Sr2LaGaS5 (space group Fmmm) by DFT (r2SCAN) -> cell volume 1726 Å³, number of atoms in the cell 72